DFT results

Cu2ZnGeSe2S2 (Pmn21) by r²SCAN -> unit-cell volume (Z = 2) 321.4 Å³
Ag2Cd2K2SSe3 (P1) by GGA-PBEsol -> unit-cell volume 273.6 Å³, number of atoms in the cell 10, volume per atom 27.36 Å³
CrN3Ti2 (Immm) by GGA-PBEsol -> unit-cell volume (Z = 2) 108.0 Å³
TiSnS4 (Cm) by r²SCAN+D3(BJ) -> unit-cell volume (Z = 4) 513.3 Å³